Simulation summary

- ScPtPdIn in F-43m, (110) surface, 6.9 Å film: r2SCAN mean distance to the nearest neighbour 2.737 Å, distance between the film's outermost nuclei 4.971 Å, shortest distance between two atoms 2.659 Å
- Y4RhIn in F-43m: r2SCAN nearest neighbours (Y–Rh) 2.82 Å, nearest neighbours (In–In) 3.21 Å, nearest neighbours (Y–In) 3.25 Å
- Y3Fe4Si4 in I-43m: r2SCAN largest spin moment within a sphere 2.06 μB, best other order less best altermagnet -13 meV per magnetic atom
- ZnB2Se4 in I-4, (103) surface: PBEsol surface energy 0.48 J/m²
- Cmcm ZrSi2(010) on Pnma NaMgF3(010): r2SCAN+rVV10 shortest distance across 2.31 Å, interface dipole 2.84 eV
- ScGaO3 in Pnma: r2SCAN field gradient Vzz (Sc) -4.66 ×10²¹ V/m², field gradient's asymmetry (Sc) 0.86, quadrupole coupling size (Sc) 24.8 MHz, highest NQR line (Sc) 4.89 MHz, field gradient Vzz (Ga) 3.14 ×10²¹ V/m², field gradient's asymmetry (Ga) 0.87
- BaTiTe3 in P3m1: LAK formation energy -0.86 eV per atom
- Nb2AlB6 in P6/mmm: r2SCAN resistivity times mean free path along worst axis 14.7 ×10⁻¹⁶ Ω m²
- InAlS2 in I4/mcm: r2SCAN shear modulus 28.0 GPa, Young's modulus 68.3 GPa, Poisson ratio 0.22, density 3.75 g/cm³, hydrostatic bulk modulus 39.9 GPa, universal anisotropy index 0.73
- C8H6N2S6 in P21/c: r2SCAN+rVV10 shifted to the HSE06 gap calculated onset above band gap 0.27 eV, onset of direct absorption at 10 per μm 1.70 eV, efficiency of an ideal solar cell 0.5 μm thick by direct absorption 24.4 %
- barium bromapatite (Ba5(PO4)3Br): r2SCAN electrons per atom (filled shells, Br 4p) 5.8, band centre from the valence band top (filled shells, Br 4p) -1.30 eV
- Co2PuI8 in P-1: r2SCAN+U+rVV10 plasma frequency 0.42 eV, rms Fermi velocity 0.66 ×10⁵ m/s, resistivity times mean free path 196 ×10⁻¹⁶ Ω m², lowest plasma frequency 0.33 eV, highest plasma frequency 0.50 eV, resistivity times mean free path along best axis 154 ×10⁻¹⁶ Ω m²